DFT results

When HfP4S12 (space group I41/a, #88) is calculated with DFT (r2SCAN), the vibrational free energy (50 K) is 51 meV/atom, the vibrational free energy (100 K) is 47 meV/atom, the vibrational free energy (200 K) is 32 meV/atom, the vibrational free energy (298 K) is 9 meV/atom, the vibrational free energy (600 K) is -103 meV/atom and the vibrational free energy (1000 K) is -308 meV/atom.
When barium thiocyanate (space group C2/c, #15) is calculated with DFT (r2SCAN), the vibrational free energy (50 K) is 81 meV/atom, the vibrational free energy (100 K) is 77 meV/atom, the vibrational free energy (200 K) is 59 meV/atom, the vibrational free energy (298 K) is 32 meV/atom, the vibrational free energy (600 K) is -83 meV/atom and the vibrational free energy (1000 K) is -288 meV/atom.
We ran DFT (r2SCAN) on ordered Sr0.25Ca0.75O (space group Pm-3m, #221) and found that its vibrational free energy (50 K) is 50 meV/atom, its vibrational free energy (100 K) is 48 meV/atom, its vibrational free energy (200 K) is 38 meV/atom, its vibrational free energy (298 K) is 19 meV/atom, its vibrational free energy (600 K) is -79 meV/atom and its vibrational free energy (1000 K) is -266 meV/atom.
We ran DFT (r2SCAN) on spinel tricobalt tetrasulfide and found that its vibrational free energy (50 K) is 51 meV/atom, its vibrational free energy (100 K) is 50 meV/atom, its vibrational free energy (200 K) is 40 meV/atom, its vibrational free energy (298 K) is 22 meV/atom, its vibrational free energy (600 K) is -73 meV/atom and its vibrational free energy (1000 K) is -257 meV/atom.
We ran r²SCAN+U on Cs2KVF6 (cesium potassium vanadium fluoride) (space group R-3m, #166) and found that its vibrational free energy (50 K) is 37 meV/atom, its vibrational free energy (100 K) is 32 meV/atom, its vibrational free energy (200 K) is 13 meV/atom, its vibrational free energy (298 K) is -17 meV/atom, its vibrational free energy (600 K) is -150 meV/atom and its vibrational free energy (1000 K) is -385 meV/atom.
We ran r²SCAN+rVV10 on Rb2Mn3Se4 (rubidium manganese selenide) (space group Ibam, #72) and found that its vibrational free energy (50 K) is 23 meV/atom, its vibrational free energy (100 K) is 17 meV/atom, its vibrational free energy (200 K) is -9 meV/atom, its vibrational free energy (298 K) is -46 meV/atom, its vibrational free energy (600 K) is -203 meV/atom and its vibrational free energy (1000 K) is -471 meV/atom.
We ran DFT (r2SCAN) on hexagonal strontium aluminate (space group P63, #173) and found that its vibrational free energy (50 K) is 79 meV/atom, its vibrational free energy (100 K) is 77 meV/atom, its vibrational free energy (200 K) is 68 meV/atom, its vibrational free energy (298 K) is 52 meV/atom, its vibrational free energy (600 K) is -29 meV/atom and its vibrational free energy (1000 K) is -190 meV/atom.
When trigonal potassium fluorogermanate is calculated with DFT (r2SCAN), the vibrational free energy (50 K) is 50 meV/atom, the vibrational free energy (100 K) is 47 meV/atom, the vibrational free energy (200 K) is 32 meV/atom, the vibrational free energy (298 K) is 9 meV/atom, the vibrational free energy (600 K) is -102 meV/atom and the vibrational free energy (1000 K) is -307 meV/atom.